First-principles data

[LDA] AlB3N3As [Pm], O substituting for N (site 3 of 3), 1 in 12: density of states N(E) averaged over approximately EF ± 0.4 eV = 0.200 states/eV per atom
[LDA] AlCr5V6 [C2/m], manganese replacing vanadium (next to 1 Al, 7 Cr and 6 V), 1 in 12: density of states N(E) averaged over approximately EF ± 0.4 eV = 0.863 states/eV per atom
[r2SCAN] ordered Ta0.25Nb1.75Mo [I4/mmm]: density of states N(E) averaged over approximately EF ± 0.4 eV = 0.934 states/eV per atom, Γ-point frequency of the computational cell's topmost phonon branch = 248.3 cm⁻¹, E_mix (ref. Ta2Mo and Nb2Mo, both P4/mmm) = 5.052 meV per atom
[rev-vdW-DF2] MoTe8Ti2V [Pmm2]: density of states N(E) averaged over approximately EF ± 0.4 eV = 0.645 states/eV per atom, degree of spin polarisation around EF = -7.12 %, largest local magnetic moment (spin contribution) = 0.606 Bohr magnetons
[r²SCAN+rVV10] FeCo6Ge [P-6m2]: density of states N(E) averaged over approximately EF ± 0.4 eV = 0.956 states/eV per atom, degree of spin polarisation around EF = -67.99 %, largest local magnetic moment (spin contribution) = 2.923 Bohr magnetons
[PBEsol] Pd2PtSc4Zn [R-3m], lutetium replacing scandium (14-fold site), 1 in 16: density of states N(E) averaged over approximately EF ± 0.4 eV = 0.734 states/eV per atom
[GAM] Ti3In2Se6 [C2/m]: density of states N(E) averaged over approximately EF ± 0.4 eV = 0.672 states/eV per atom
[PBEsol] Al3CoRhRu [P3m1], cadmium replacing aluminum (next to 6 Al, 3 Co, 2 Rh and 3 Ru), 1 in 18: density of states N(E) averaged over approximately EF ± 0.4 eV = 0.388 states/eV per atom
[vdW-DF3-opt1] Al2Hf6Pt [P-62m]: density of states N(E) averaged over approximately EF ± 0.4 eV = 0.880 states/eV per atom
[r²SCAN+SOC] B4Ir4La [P42/n], neutral interstitial hydrogen, 36-atom cell: density of states N(E) averaged over approximately EF ± 0.4 eV = 0.292 states/eV per atom
[HSE06] Al2AsGa2N2P [Amm2], 1 + 1 superlattice: density of states N(E) averaged over approximately EF ± 0.4 eV = 0.042 states/eV per atom
[BLYP] CS2SeY4 [P2/m]: density of states N(E) averaged over approximately EF ± 0.4 eV = 0.300 states/eV per atom
[LDA] N2OZr6 [Pnnm]: density of states N(E) averaged over approximately EF ± 0.4 eV = 0.714 states/eV per atom
[HSE12s] titanium aluminide [P3m1], niobium replacing titanium (site 1 of 5), 1 in 20: density of states N(E) averaged over approximately EF ± 0.4 eV = 0.658 states/eV per atom
[r2SCAN] InY3Zn2 [P4/mmm]: density of states N(E) averaged over approximately EF ± 0.4 eV = 0.663 states/eV per atom, Γ-point frequency of the computational cell's topmost phonon branch = 182.8 cm⁻¹
[r2SCAN] C5Ge2Si7 [Imm2], neutral native silicon interstitial, 28-atom cell: density of states N(E) averaged over approximately EF ± 0.4 eV = 0.116 states/eV per atom
[r²SCAN+D3(BJ)] Mo3ReS6Te2 [Imm2], +0.75% biaxial strain in the (010) plane: density of states N(E) averaged over approximately EF ± 0.4 eV = 0.297 states/eV per atom, E_strained − E_unstrained = 1.281 meV per atom, mean in-plane stress (negative in compression) = 1.478 GPa
[GAM] ordered Ba0.5Ca0.5TaO3 [P4/mmm]: density of states N(E) averaged over approximately EF ± 0.4 eV = 0.270 states/eV per atom
[PBEsol] Ge2MnNiSr [I-4m2]: density of states N(E) averaged over approximately EF ± 0.4 eV = 0.657 states/eV per atom, degree of spin polarisation around EF = 7.05 %, largest local magnetic moment (spin contribution) = 2.769 Bohr magnetons
[HSE06] AlCaCoSr [Cm]: density of states N(E) averaged over approximately EF ± 0.4 eV = 0.640 states/eV per atom
[HSE12] Pt8Ga [I4/mmm], Ir substituting for Pt (next to 2 Ga and 10 Pt), 1 in 24: density of states N(E) averaged over approximately EF ± 0.4 eV = 0.633 states/eV per atom
[r²SCAN+rVV10] NbMoS2Se2 [P3m1], Sb substituting for Se (next to 3 Nb), 1 in 8: density of states N(E) averaged over approximately EF ± 0.4 eV = 0.303 states/eV per atom
[MS-B86bl] Cu4Si2SeSTe4 [Cm]: density of states N(E) averaged over approximately EF ± 0.4 eV = 0.260 states/eV per atom
[HSE06] InPdTi [P63/mmc], neutral palladium on the titanium site, 36-atom cell: density of states N(E) averaged over approximately EF ± 0.4 eV = 0.450 states/eV per atom